1. BaMgSnSb2 [#36], at 300 K: r²SCAN+rVV10 (remark: metallic, and in good metals electrons carry most of the heat; the lattice part leaves out scattering by electrons, so may be too high) a-axis lattice thermal conductivity of a single 100 nm grain 1.2 W/m·K, intragrain lattice thermal conductivity along b for a grain size of 100 nm 0.85 W/m·K, intragrain lattice thermal conductivity along c for a grain size of 100 nm 0.69 W/m·K
2. HfBa$_{3}$F$_{10}$ [Cmcm], absolute temperature 300 K: DFT (r2SCAN) a-axis lattice thermal conductivity of a single 100 nm grain 0.84 W/m·K, intragrain lattice thermal conductivity along b for a grain size of 100 nm 0.62 W/m·K, intragrain lattice thermal conductivity along c for a grain size of 100 nm 1.1 W/m·K
3. ScBa$_{2}$HO$_{3}$ [I4mm], absolute temperature 600 K: DFT (r2SCAN) a-axis lattice thermal conductivity of a single 100 nm grain 2.4 W/m·K, intragrain lattice thermal conductivity along b for a grain size of 100 nm 2.4 W/m·K, intragrain lattice thermal conductivity along c for a grain size of 100 nm 1.1 W/m·K
4. Ag$_{4}$GeP$_{10}$ [R3m], absolute temperature 600 K: DFT (r2SCAN) (remark: metallic, and in good metals electrons carry most of the heat; the lattice part leaves out scattering by electrons, so may be too high) a-axis lattice thermal conductivity of a single 100 nm grain 0.78 W/m·K, intragrain lattice thermal conductivity along b for a grain size of 100 nm 0.78 W/m·K, intragrain lattice thermal conductivity along c for a grain size of 100 nm 0.71 W/m·K
5. PdAu2O4 [P4/ncc], at 300 K: DFT (r2SCAN) (remark: metallic, and in good metals electrons carry most of the heat; the lattice part leaves out scattering by electrons, so may be too high) a-axis lattice thermal conductivity of a single 100 nm grain 6.8 W/m·K, intragrain lattice thermal conductivity along b for a grain size of 100 nm 6.8 W/m·K, intragrain lattice thermal conductivity along c for a grain size of 100 nm 15 W/m·K
6. Nd$_{4}$Na$_{5}$Si$_{4}$O$_{16}$F [I$\bar{4}$], absolute temperature 300 K: DFT (r2SCAN) a-axis lattice thermal conductivity of a single 100 nm grain 0.87 W/m·K, intragrain lattice thermal conductivity along b for a grain size of 100 nm 0.87 W/m·K, intragrain lattice thermal conductivity along c for a grain size of 100 nm 1.1 W/m·K
7. Ba$_{2}$VO$_{9}$P$_{2}$ [C2/c], absolute temperature 300 K: r²SCAN+U a-axis lattice thermal conductivity of a single 100 nm grain 1.1 W/m·K, intragrain lattice thermal conductivity along b for a grain size of 100 nm 0.70 W/m·K, intragrain lattice thermal conductivity along c for a grain size of 100 nm 1.5 W/m·K
8. Sr3InCrO6 [R-3c], at 600 K: r²SCAN+U a-axis lattice thermal conductivity of a single 100 nm grain 2.0 W/m·K, intragrain lattice thermal conductivity along b for a grain size of 100 nm 2.0 W/m·K, intragrain lattice thermal conductivity along c for a grain size of 100 nm 3.3 W/m·K
9. thorium nitride bromide [P4/nmm], absolute temperature 600 K: r²SCAN+rVV10 a-axis lattice thermal conductivity of a single 100 nm grain 4.7 W/m·K, intragrain lattice thermal conductivity along b for a grain size of 100 nm 4.7 W/m·K, intragrain lattice thermal conductivity along c for a grain size of 100 nm 0.68 W/m·K
10. V$_{4}$Cs$_{2}$O$_{9}$ [P4$_{2}$/m], absolute temperature 300 K: r²SCAN+U a-axis lattice thermal conductivity of a single 100 nm grain 1.6 W/m·K, intragrain lattice thermal conductivity along b for a grain size of 100 nm 1.6 W/m·K, intragrain lattice thermal conductivity along c for a grain size of 100 nm 0.59 W/m·K
11. B$_{2}$AsP [P$\bar{4}$m2], absolute temperature 600 K: DFT (r2SCAN) a-axis lattice thermal conductivity of a single 100 nm grain 59 W/m·K, intragrain lattice thermal conductivity along b for a grain size of 100 nm 59 W/m·K, intragrain lattice thermal conductivity along c for a grain size of 100 nm 36 W/m·K
12. Sr2YCu2GaO7 [Ima2], at 300 K: DFT (r2SCAN) a-axis lattice thermal conductivity of a single 100 nm grain 1.5 W/m·K, intragrain lattice thermal conductivity along b for a grain size of 100 nm 2.8 W/m·K, intragrain lattice thermal conductivity along c for a grain size of 100 nm 3.3 W/m·K
13. La$_{2}$Te$_{4}$O$_{11}$ [C2/c], absolute temperature 300 K: DFT (r2SCAN) a-axis lattice thermal conductivity of a single 100 nm grain 1.7 W/m·K, intragrain lattice thermal conductivity along b for a grain size of 100 nm 1.2 W/m·K, intragrain lattice thermal conductivity along c for a grain size of 100 nm 1.2 W/m·K
14. CrCu$_{4}$Se$_{4}$ [I$\bar{4}$2m], absolute temperature 300 K: DFT (r2SCAN) (remark: metallic, and in good metals electrons carry most of the heat; the lattice part leaves out scattering by electrons, so may be too high) a-axis lattice thermal conductivity of a single 100 nm grain 1.5 W/m·K, intragrain lattice thermal conductivity along b for a grain size of 100 nm 1.5 W/m·K, intragrain lattice thermal conductivity along c for a grain size of 100 nm 1.4 W/m·K
15. Ga$_{2}$ZnSeS$_{3}$ [P1], absolute temperature 600 K: DFT (r2SCAN) a-axis lattice thermal conductivity of a single 100 nm grain 2.8 W/m·K, intragrain lattice thermal conductivity along b for a grain size of 100 nm 2.9 W/m·K, intragrain lattice thermal conductivity along c for a grain size of 100 nm 3.5 W/m·K
16. ZrLaBaN$_{3}$ [P2$_{1}$/m], absolute temperature 600 K: DFT (r2SCAN) a-axis lattice thermal conductivity of a single 100 nm grain 2.0 W/m·K, intragrain lattice thermal conductivity along b for a grain size of 100 nm 2.2 W/m·K, intragrain lattice thermal conductivity along c for a grain size of 100 nm 1.8 W/m·K
17. ZnLiPSe$_{4}$ [I$\bar{4}$], absolute temperature 300 K: r²SCAN+rVV10 a-axis lattice thermal conductivity of a single 100 nm grain 1.7 W/m·K, intragrain lattice thermal conductivity along b for a grain size of 100 nm 1.7 W/m·K, intragrain lattice thermal conductivity along c for a grain size of 100 nm 1.9 W/m·K
18. SnCaI$_{4}$ [C2/m], absolute temperature 300 K: r²SCAN+rVV10 a-axis lattice thermal conductivity of a single 100 nm grain 0.45 W/m·K, intragrain lattice thermal conductivity along b for a grain size of 100 nm 1.3 W/m·K, intragrain lattice thermal conductivity along c for a grain size of 100 nm 0.93 W/m·K
19. UB$_{4}$O$_{8}$ [C2/c], absolute temperature 600 K: r²SCAN+U a-axis lattice thermal conductivity of a single 100 nm grain 4.1 W/m·K, intragrain lattice thermal conductivity along b for a grain size of 100 nm 5.7 W/m·K, intragrain lattice thermal conductivity along c for a grain size of 100 nm 5.5 W/m·K
20. Er$_{2}$Na$_{2}$B$_{2}$TeO$_{10}$ [P2$_{1}$/c], absolute temperature 300 K: DFT (r2SCAN) a-axis lattice thermal conductivity of a single 100 nm grain 2.0 W/m·K, intragrain lattice thermal conductivity along b for a grain size of 100 nm 2.4 W/m·K, intragrain lattice thermal conductivity along c for a grain size of 100 nm 3.2 W/m·K
21. PtMgO$_{3}$ [R3c], absolute temperature 600 K: DFT (r2SCAN) a-axis lattice thermal conductivity of a single 100 nm grain 9.3 W/m·K, intragrain lattice thermal conductivity along b for a grain size of 100 nm 9.3 W/m·K, intragrain lattice thermal conductivity along c for a grain size of 100 nm 11 W/m·K
22. KNiAsO4 [R-3], at 300 K: r²SCAN+U a-axis lattice thermal conductivity of a single 100 nm grain 3.7 W/m·K, intragrain lattice thermal conductivity along b for a grain size of 100 nm 3.7 W/m·K, intragrain lattice thermal conductivity along c for a grain size of 100 nm 1.6 W/m·K
23. ZrBiO$_{4}$ [P$\bar{1}$], absolute temperature 600 K: DFT (r2SCAN) a-axis lattice thermal conductivity of a single 100 nm grain 1.6 W/m·K, intragrain lattice thermal conductivity along b for a grain size of 100 nm 1.4 W/m·K, intragrain lattice thermal conductivity along c for a grain size of 100 nm 1.4 W/m·K
24. Ba3YInS6 [R-3c], at 300 K: r²SCAN+rVV10 a-axis lattice thermal conductivity of a single 100 nm grain 1.2 W/m·K, intragrain lattice thermal conductivity along b for a grain size of 100 nm 1.2 W/m·K, intragrain lattice thermal conductivity along c for a grain size of 100 nm 1.8 W/m·K
25. RbTmS2 [R-3m], at 300 K: r²SCAN+rVV10 a-axis lattice thermal conductivity of a single 100 nm grain 4.3 W/m·K, intragrain lattice thermal conductivity along b for a grain size of 100 nm 4.3 W/m·K, intragrain lattice thermal conductivity along c for a grain size of 100 nm 2.1 W/m·K
26. Pt$_{2}$BaS$_{3}$ [P4$_{1}$2$_{1}$2], absolute temperature 300 K: DFT (r2SCAN) a-axis lattice thermal conductivity of a single 100 nm grain 1.4 W/m·K, intragrain lattice thermal conductivity along b for a grain size of 100 nm 1.4 W/m·K, intragrain lattice thermal conductivity along c for a grain size of 100 nm 0.96 W/m·K
27. CaIrB$_{2}$O$_{6}$ [R$\bar{3}$], absolute temperature 600 K: DFT (r2SCAN) a-axis lattice thermal conductivity of a single 100 nm grain 5.5 W/m·K, intragrain lattice thermal conductivity along b for a grain size of 100 nm 5.5 W/m·K, intragrain lattice thermal conductivity along c for a grain size of 100 nm 2.1 W/m·K
28. In$_{2}$Sc$_{4}$O$_{9}$ [P$\bar{3}$c1], absolute temperature 600 K: DFT (r2SCAN) a-axis lattice thermal conductivity of a single 100 nm grain 3.4 W/m·K, intragrain lattice thermal conductivity along b for a grain size of 100 nm 3.4 W/m·K, intragrain lattice thermal conductivity along c for a grain size of 100 nm 3.3 W/m·K